Q: What does r2SCAN+rVV10 give for La8P3Te4S (R-3m)?
A: The plasma frequency ω_p is 2.88 eV, the RMS Fermi velocity is 4.73 ×10⁵ m/s, the ρλ is 30.1 ×10⁻¹⁶ Ω m², the ħω_p,min is 2.18 eV, the maximum Drude plasma frequency is 3.18 eV and the resistivity scaling figure of merit ρλ for the best axis is 25.5 ×10⁻¹⁶ Ω m².

Task: estimate the r²SCAN result for Ca₃Pd₂Au (P4/mmm).
Answer: calculated energy band gap 0.00 eV

Q: What does r²SCAN give for C-type promethium oxide?
A: The c_v at 298 K is 0.308 J/(g K).

Task: estimate the HSE result for GaCrSbO₆ (P4₂nm).
Answer: maximum absolute site-projected moment within Cr spheres 1.73 Bohr magnetons